According to DFT-r2SCAN, orthorhombic YPdSi (space group Imm2, No. 44) has a ⟨V_Bader⟩(Y) of 14.8 Å^3, a ⟨V_Bader⟩(Pd) of 22.1 Å^3 and a ⟨V_Bader⟩(Si) of 19.4 Å^3.
At the r2SCAN+rVV10 level, orthorhombic CsHfCl5 (space group Immm, No. 71) shows a ΔEf of -2.25 eV per atom.